First-principles data

Q: What does DFT-r2SCAN give for Ti₈CN₄ in P4̄m2, #115?
A: The occupation n_3d per Ti atom is 2.7, the occupied Ti 3d band center relative to the Fermi level is -2.56 eV, the occupation n_2p per C atom is 3.4, the occupied C 2p band center relative to the Fermi level is -3.64 eV, the occupation n_2p per N atom is 4.2 and the occupied N 2p band center relative to the Fermi level is -5.42 eV.

Q: What does DFT-r2SCAN give for Sc₂FeAgC in P4/mmm, #123?
A: The mean atomic volume is 16 A^3/atom.

Task: estimate the DFT-r2SCAN result for Pd₄Si in P4/nbm, #125.
Answer: E_f -0.5 eV atom⁻¹

Task: estimate the DFT-r2SCAN result for Sr₂CaO₃ in Fddd, #70 (at 300 kelvin).
Answer: lattice contribution to the thermal conductivity along a within one grain of size 100 nm 3.6 W/(m·K), lattice contribution to the thermal conductivity along b within one grain of size 100 nm 3.4 W/(m·K) and lattice thermal conductivity κ_L of an individual 100 nm crystallite along the c axis 3.0 W/(m·K)

Q: What does DFT-r2SCAN give for BiRuO4 in Fdd2?
A: The largest local moment is 1.08 μ_B, the magnetization is 0.00 T, the spin polarization ratio at the Fermi energy (absolute value) is 0.00 % and the energy of the lowest non-ferromagnetic order relative to the ferromagnetic state is -131 meV per magnetic atom.

Task: estimate the DFT-PBEsol result for MnFe4Ni3 in C2 (remark: doubtful).
Answer: calculated band-gap energy 0.0 eV

Task: estimate the r2SCAN+rVV10 result for tetragonal GeO₂(100) grown on rock-salt LiF(100).
Answer: separation work 0.427 J m-2, smallest cross-interface atomic separation 2.10 Å and dipole-induced potential shift at the interface 0.224 eV

Q: What does HSE06@PBE give for Sr₃Ta₂O₈ in R3̄m, #166 (+2% axial strain in the [11̄00] direction) (remark: doubtful: the cells may differ in a second way, such as a distortion that only some of them made, so their differences needn't come from the stated change)?
A: The calculated E_g (direct) is 5.803 eV.